Computed values

Crystal  Space group  Theory  Strongest infrared line [cm-1]  Strongest infrared line's intensity [km/mol]  Total infrared intensity [km/mol]  Highest polar longitudinal frequency [cm-1]
ZnCu2SiSeS3  Cm  r²SCAN  464  543  2116  515
LiZnBO3  P-1  r²SCAN  1255  1223  4019  1398
HgCd2S3  Cmc21  r2SCAN+rVV10 and r2SCAN  209  596  1834  301
ZnSr2SbP  Cmc2_1  r2SCAN+rVV10 and r2SCAN  209  424  1744  332
CaSb2F12  C2  r2SCAN+rVV10 and r2SCAN  583  517  2952  724
Ag2SO4  I-42m  r²SCAN  1054  1915  3460  1125
Co3Sb4O6F6  R3  r2SCAN+U and HSE06  712  2379  9020  769
AlGaAg2Se4  I-4  r2SCAN+rVV10 and r2SCAN  354  649  1676  373
Ta2Ni3Se8  Pbam  r²SCAN  213  216  702  308
ZnTeO4  Pbcn  r²SCAN  244  561  4219  784
ZnIO4H  Cc  r2SCAN+rVV10 and r2SCAN  715  578  3201  3676
Al4ZnCa3O10  Pca2_1  r²SCAN  782  871  11038  938
Y2TeO6  P2_12_12_1  r²SCAN  462  643  6882  767
trirutile Li2GeF6  -  r²SCAN  337  626  2522  686
BaTiN2  P4/nmm  r²SCAN  363  5247  7385  820
SnI2O6F2  P2_1  r2SCAN+rVV10 and r2SCAN  719  1751  6670  858
BaAg2GeSeS3  P1  r2SCAN+rVV10 and r2SCAN  387  343  1825  407
BeGeP2  I-42d  r²SCAN  579  370  913  616
sodalite (Al3Na4Si3O12Cl)  -  r²SCAN  970  3987  12506  1071
InTe  R3m  r2SCAN+rVV10 and r2SCAN  144  166  192  206
Rb2S2  P-62m  r2SCAN+rVV10 and r2SCAN  151  133  308  192
InScY2S6  R3  r²SCAN  249  2776  6850  363
2H beta-CuSCN  -  r²SCAN  2197  326  403  2206
defect chalcopyrite In2HgTe4  I-4  r2SCAN+rVV10 and r2SCAN  160  320  953  184
PtCs2F6  P-3m1  r²SCAN  553  734  1290  593
ZnSrBaO3  Cmcm  r²SCAN  251  1202  3324  536